Calculated properties

We ran DFT-r2SCAN on Ca2Cu3Ga2 (space group C2/m) and found that its main component V_zz of the EFG tensor at Ca is 2.38 ×10²¹ V/m², its η of the EFG at Ca is 0.94, its unsigned quadrupole coupling constant (QCC) of Ca is 2.35 MHz, its highest pure quadrupole resonance frequency of calcium is 0.455 MHz, its main component V_zz of the EFG tensor at Ga is -3.06 ×10²¹ V/m² and its η of the EFG at Ga is 0.37.

When rhombohedral Ge1 Mn1 Se3 (space group No. 148) is calculated with r²SCAN+rVV10, the main component V_zz of the EFG tensor at Mn is -1.31 ×10²¹ V/m², the η of the EFG at Mn is 0.00, the unsigned quadrupole coupling constant (QCC) of Mn is 10.5 MHz, the highest pure quadrupole resonance frequency of manganese is 3.14 MHz, the main component V_zz of the EFG tensor at Ge is -5.79 ×10²¹ V/m² and the η of the EFG at Ge is 0.00.

When CuFe2O4 (space group P4122) is calculated with r²SCAN+U, the main component V_zz of the EFG tensor at Cu is -21.0 ×10²¹ V/m², the η of the EFG at Cu is 0.03, the unsigned quadrupole coupling constant (QCC) of Cu is 112 MHz and the highest pure quadrupole resonance frequency of copper is 55.9 MHz.

We ran r²SCAN+rVV10 on BaSrBiAt (space group R3m) and found that its main component V_zz of the EFG tensor at Ba is 3.14 ×10²¹ V/m², its η of the EFG at Ba is 0.00, its unsigned quadrupole coupling constant (QCC) of Ba is 17.9 MHz, its highest pure quadrupole resonance frequency of barium is 8.96 MHz, its main component V_zz of the EFG tensor at Sr is 3.37 ×10²¹ V/m² and its η of the EFG at Sr is 0.00.